First-principles data

[r²SCAN] SrLaPt₂ in Amm2, No. 38: volume of the conventional unit cell (Z = 2) = 205.4 Å³
[PBE+D3(BJ)] Hg3S2Se in C2: cell volume V = 295.6 Å³, number of atoms in the cell = 12
[r²SCAN] B₂PAs in Pm, No. 6: unit cell volume = 151.8 Å³, number of atoms in the cell = 12
[GGA-PBEsol] MgZn₅O₆ in P31m, No. 157: cell volume = 141.7 Å³, number of atoms in the cell = 12
[PET-OMat-S (machine-learned potential)] ZrNiSi3 in Cmmm: unit cell volume (Z = 4) = 302.0 Å³
[GGA-PBEsol] Mn₂FeMoO₆ in R3, No. 146 (remark: doubtful: the run may have ended in a false, metastable or unconverged electronic or spin state): cell volume (hexagonal axes) = 300.8 Å³, number of formula units Z = 3
[WC] Li₄CuAsF₃ in P6/mmm, No. 191: cell volume V = 111.5 Å³, number of atoms in the cell = 9
[GGA-PBEsol] Rb₂LiRhF₆ in P3̄m1, No. 164: cell volume = 154.5 Å³, number of atoms in the cell = 10
[HSE] MnGa₂S₂O₂ in C2, No. 5 (remark: not the ground state): cell volume (14 atoms) = 242.4 Å³
[r2SCAN+rVV10] Ra₃BiO₃Br₃ in Pnma, No. 62: conventional cell volume = 1176 Å³, number of formula units Z = 4
[r²SCAN] Al₅N₂P₃ in Imm2, No. 44: unit cell volume (20 atoms) = 315.3 Å³
[GGA-PBEsol] Ga3AlPAs3 in Pm: unit cell volume = 176.6 Å³, number of atoms in the cell = 8